With HSE06 + SOC, we obtain for p-type transport in TiCaTeO₆ (space group P312, #149) (remark: The holes are so heavy that they may hop rather than move in bands, which the calculation assumes) a thermoelectric power (TEP) at 900 K with doping of 1e+18 per cubic centimetre of 868 μV/K, a thermoelectric power (TEP) at 900 K with doping of 1e+19 per cubic centimetre of 669 μV/K, a thermoelectric power (TEP) at 900 K with doping of 1e+20 per cubic centimetre of 471 μV/K and a thermoelectric power (TEP) at 900 K with doping of 1e+21 per cubic centimetre of 272 μV/K.
Calculations on Ca2Cu3Ga4Al (space group P-4m2) with DFT-r2SCAN yield a V/N of 17.8 Å3/atom.
With r2SCAN with hybrid band edges, we obtain for amorphous La0.6Al0.4O0.91N0.39 on 4H-SiC (remark: a learned potential made the glass; this method failed a lab check: barrier for electrons) a CBO (La₀.₆Al₀.₄O₀.₉₁N₀.₃₉ − 4H-SiC) of 0.247 eV.
With r2SCAN+rVV10, we obtain for Ga₅As₅H₅IBr₄ (space group Cm, #8) a calculated Kane energy at the minimum direct band gap of 0.73 eV.
With DFT-r2SCAN, we obtain for InPtSr₂O₆ (space group P2₁/c, #14) a phonon free energy at 50 K of 54 meV atom⁻¹, a phonon free energy at 100 K of 52 meV atom⁻¹, a phonon free energy at 200 K of 40 meV atom⁻¹, a phonon free energy at 298 K of 19 meV atom⁻¹, a phonon free energy at 600 K of -82 meV atom⁻¹ and a phonon free energy at 1000 K of -273 meV atom⁻¹.
With r2SCAN+U+rVV10 shifted to the HSE06 gap, we obtain for FeMnCsCl₆ (space group P312, #149) an ordinary index no at 589 nm (E ⊥ c) of 1.92 and a refractive index along the c axis at 589 nm of 1.81.
Calculations on Y2ScAgC (space group P4/mmm) with DFT-r2SCAN yield a mean imaginary dielectric constant ε₂ due to interband transitions at wavelengths of 800 to 2500 nm of 16.
With HSE06 + SOC, we obtain for half-Heusler NbRuSb (space group F-43m) an intrinsic carrier concentration at 600 K of 6.2e+15 cm^-3 and an intrinsic carrier concentration at 900 K of 3.2e+17 cm^-3.